Crystal; Space group; Case; Theory; Result
tetragonal MoO₂; -; -; r2SCAN+U; "1D u_rms(Mo) at 0 K 0.030 Å; 1D u_rms(O) at 0 K 0.053 Å"
orthorhombic Ni₂O₅Sr₃; Immm; evaluated at temperature T = 300 K; r2SCAN+U; "median mean free path of heat-carrying phonons 23 nm; median vg of heat-carrying phonons 3.4 km s⁻¹; median lifetime of heat-carrying phonons 6.5 ps"
tetragonal MgRu₄Si₃; P4/mmm; -; DFT (r2SCAN); "shear elastic modulus 125 GPa; Young's modulus of elasticity 320 GPa; ν 0.28; crystallographic density Dx 8.38 g/cm³; K 242 GPa; universal anisotropy index (5G_V/GR + KV/KR − 6) 0.11"
monoclinic Nb₃Ta₆Zn; P2₁/m; -; DFT (r2SCAN); density of states at the Fermi energy 0.98 per eV per atom